First-principles data

DFT (PBE) gives LaO [P-3m1] a theoretical density of 5.39 g/cm³, a cohesion energy of 6.44 eV per atom and an electronic density of states at the Fermi level N(EF) of 0.07 per eV per atom.
time-dependent LDA predicts that K2SCl6 [Fm-3m] has a position of the main maximum of −Im(1/ε) in TD-DFT of 23.9 eV.